First-principles data

Sc3Zr (#59) by HSE06 → cell volume V (Z = 2) 196.1 Å³, volume per atom 24.52 Å³
bismuth monosulfide (BiS) (#12) by r2SCAN+rVV10 → cell volume (Z = 4) 218.9 Å³
SrCa8P (#164) by PBEsol → unit cell volume (10 atoms) 401.2 Å³
CaCu2Al (#166) by r2SCAN → cell volume (hexagonal axes, 36 atoms) 609.8 Å³, volume per atom 16.94 Å³
CsBa3Sc12Ge4N9 (#129) by r2SCAN → unit cell volume (Z = 2) 1081 Å³
TlPdScCl6 (#149) by r2SCAN+rVV10 → cell volume 252.2 Å³, number of formula units Z 1, volume per atom 28.02 Å³
Sr3Bi2Se4Te2 (#166) by r2SCAN+D3(BJ) → volume of the unit cell (hexagonal axes, 33 atoms) 1045 Å³
NaInTe2 (#140) by PBEsol → cell volume 481.2 Å³, number of formula units Z 4, volume per atom 30.08 Å³
Ba2MgCu3P4 (#115) by r2SCAN → unit cell volume 192.5 Å³, number of atoms in the cell 10
La3Zn (#221) by r2SCAN → unit cell volume 121.4 Å³, number of atoms in the cell 4
BaCaFeN2 (#12) by PET-OMat-S (machine-learned potential) → unit cell volume (Z = 4) 394.9 Å³
NaScZr2O6 (Fm-3m) by PBE → cell volume 555.0 Å³, number of formula units Z 4